First-principles data

| crystal | space group | theory | result |
|---|---|---|---|
| ScNi4Al8 | I4/mmm | DFT (r2SCAN) | shear modulus 93.3 GPa; Young's modulus 229 GPa; Poisson ratio 0.23; density 4.60 g/cm³; hydrostatic bulk modulus 139 GPa; universal anisotropy index 0.17 |
| CoTcF6 | R-3 | r²SCAN+U | volume 13.1 Å³/atom |